Computed values

TaNb3O10 in Pm was studied in MACE-MPA-0 (machine-learned potential), where its unit cell volume equals 247.2 Å³, its number of formula units Z equals 1 and its volume per atom equals 17.65 Å³.
Within HSE06, SrCuInS$_{3}$ in P2$_{1}$/m, #11 is found to have a cell volume of 260.6 Å³ and a number of atoms in the cell of 12.